Calculations on KCl with r2SCAN+rVV10 yield a nearest-neighbour K–Cl distance of 3.12 Å.
With r2SCAN+U, we obtain for MgMn4O8 [R-3m] a nearest-neighbour Mn–O distance of 1.90 Å and a nearest-neighbour Mg–O distance of 2.05 Å.
With DFT-r2SCAN, we obtain for Ti3Rh2Pt [P4/mmm, No. 123] a nearest-neighbour Ti–Rh distance of 2.63 Å and a nearest-neighbour Ti–Pt distance of 2.79 Å.
With DFT-r2SCAN, we obtain for La4Ni2Zn3 [P2/m, No. 10] a nearest-neighbour spacing d(Ni–Ni) of 2.50 Å, a nearest-neighbour La–Ni distance of 2.79 Å, a nearest-neighbour spacing d(Zn–Zn) of 2.81 Å and a nearest-neighbour Ni–Zn distance of 2.82 Å.
With DFT-r2SCAN, we obtain for HfReSi [P-62m, No. 189] a nearest-neighbour Re–Si distance of 2.45 Å and a nearest-neighbour Hf–Si distance of 2.71 Å.
With DFT-r2SCAN, we obtain for Sc5NiAl4 [P4/mmm, No. 123] a nearest-neighbour Sc–Ni distance of 2.76 Å and a nearest-neighbour Sc–Al distance of 2.91 Å.
Calculations on Mn2VAl [Fm-3m, No. 225] with DFT-r2SCAN yield a nearest-neighbour Mn–Al distance of 2.62 Å and a nearest-neighbour Mn–V distance of 2.62 Å.
With DFT-r2SCAN, we obtain for CmBO3 [Pnma] a nearest-neighbour B–O distance of 1.36 Å and a shortest Cm–O bond length of 2.38 Å.
With DFT-r2SCAN, we obtain for HfOs [Pm-3m, No. 221] a nearest-neighbour Hf–Os distance of 2.81 Å.
Calculations on CaBe2N2 [I4/mcm, No. 140] with DFT-r2SCAN yield a nearest-neighbour Be–N distance of 1.60 Å and a nearest-neighbour Ca–N distance of 2.67 Å.
Calculations on Y2Ir5Zn5 [Pmmm, No. 47] with DFT-r2SCAN yield a nearest-neighbour Ir–Zn distance of 2.52 Å, a nearest-neighbour spacing d(Zn–Zn) of 2.52 Å and a nearest-neighbour Y–Zn distance of 2.96 Å.
With DFT-r2SCAN, we obtain for Gd2ReB6 [Pbam, No. 55] a nearest-neighbour spacing d(B–B) of 1.73 Å, a nearest-neighbour Re–B distance of 2.37 Å and a nearest-neighbour Gd–B distance of 2.62 Å.
With r2SCAN+U, we obtain for Ag2CrF6 [P-1, No. 2] a nearest-neighbour Cr–F distance of 1.84 Å and a nearest-neighbour Ag–F distance of 2.35 Å.
Calculations on La2NiPdO6 [R-3, No. 148] with r2SCAN+U yield a nearest-neighbour Pd–O distance of 2.01 Å, a nearest-neighbour Ni–O distance of 2.03 Å and a nearest-neighbour La–O distance of 2.39 Å.
With r2SCAN+rVV10, we obtain for SrLaCuTe2Se [Cmcm, No. 63] a nearest-neighbour Cu–Se distance of 2.60 Å, a nearest-neighbour Cu–Te distance of 2.63 Å, a nearest-neighbour La–Se distance of 2.98 Å and a nearest-neighbour Sr–Se distance of 3.16 Å.
With DFT-r2SCAN, we obtain for SrAl2As2 [P2/m, No. 10] a nearest-neighbour Al–As distance of 2.51 Å and a nearest-neighbour Sr–As distance of 3.06 Å.
Calculations on SrCuZn2F8 [Cmmm, No. 65] with r2SCAN+U yield a nearest-neighbour Cu–F distance of 1.94 Å, a nearest-neighbour Zn–F distance of 2.02 Å and a nearest-neighbour Sr–F distance of 2.35 Å.
With r2SCAN+rVV10, we obtain for SnSbF5 [Pbcm, No. 57] a nearest-neighbour Sb–F distance of 1.95 Å and a nearest-neighbour Sn–F distance of 2.15 Å.
With r2SCAN+rVV10, we obtain for K2ZnGeS4 [I-4, No. 82] a nearest-neighbour Ge–S distance of 2.23 Å, a nearest-neighbour Zn–S distance of 2.33 Å and a nearest-neighbour K–S distance of 3.05 Å.
With r2SCAN+U, we obtain for AgCuPuO5 [C2/c, No. 15] a nearest-neighbour Pu–O distance of 1.87 Å, a nearest-neighbour Cu–O distance of 1.91 Å and a nearest-neighbour Ag–O distance of 2.19 Å.
With DFT-r2SCAN, we obtain for HfZrPd2Au2In2 [P-4m2, No. 115] a nearest-neighbour Hf–Pd distance of 2.85 Å, a nearest-neighbour Pd–In distance of 2.85 Å, a nearest-neighbour Au–In distance of 2.87 Å, a nearest-neighbour Hf–Au distance of 2.87 Å and a nearest-neighbour Zr–Au distance of 2.90 Å.
Calculations on La2RuRhB2N2 [P-4m2] with DFT-r2SCAN yield a nearest-neighbour B–N distance of 1.47 Å, a nearest-neighbour Rh–B distance of 2.24 Å, a nearest-neighbour Ru–B distance of 2.24 Å and a nearest-neighbour La–N distance of 2.51 Å.
Calculations on Mg6RhCu2 [P-3m1, No. 164] with DFT-r2SCAN yield a nearest-neighbour Mg–Rh distance of 2.56 Å and a nearest-neighbour Mg–Cu distance of 2.70 Å.
Calculations on Y3Ag4Zn2 [Amm2, No. 38] with DFT-r2SCAN yield a nearest-neighbour Ag–Zn distance of 2.69 Å, a nearest-neighbour spacing d(Ag–Ag) of 2.84 Å and a nearest-neighbour Y–Ag distance of 2.97 Å.